crystal & symmetry & case & functional & remark & result \\
\hline
HfMo4C5 & P63/mmc & - & r2SCAN meta-GGA & - & density ρ 9.66 g/cm³; formation energy ΔE_cp relative to the most competing phases 37 meV per atom; cohesive energy E_c 7.01 eV per atom; density of states at the Fermi energy 0.17 per eV per atom \\
tetragonal Pd₈Si & No. 139 & - & r2SCAN meta-GGA & elastically unstable & density ρ 11.2 g/cm³ \\
triclinic FePa(PO₄)₂ & No. 2 & - & r2SCAN+U & - & density ρ 5.19 g/cm³ \\
cubic MoMn & No. 227 & - & DFT (PBEsol) & - & density ρ 9.46 g/cm³; formation energy ΔE_cp relative to the most competing phases 201 meV per atom; density of states at the Fermi energy 0.81 per eV per atom \\
Zn2Be3Te5 & C2 & - & r2SCAN meta-GGA & - & density ρ 5.32 g/cm³; formation energy ΔE_cp relative to the most competing phases 9 meV per atom; cohesive energy E_c 3.07 eV per atom \\
tetragonal YAg₃ & No. 123 & no spin & r2SCAN meta-GGA & - & density ρ 8.37 g/cm³; cohesive energy E_c 3.36 eV per atom; density of states at the Fermi energy 0.362 per eV per atom \\
amorphous Hf67Ti23Nb10 oxide & - & - & r2SCAN+rVV10 & a learned potential made the glass & density ρ 7.68 g/cm³ \\
monoclinic Ba₈PdAu₂P & No. 10 & - & r2SCAN meta-GGA & - & density ρ 4.74 g/cm³ \\